| crystal | symmetry | method | unit cell volume [Å³] | number of formula units Z |
|---|---|---|---|---|
| GaSi5 | P-6m2 | SevenNet-l3i5 (machine-learned potential) | 91.50 | 1 |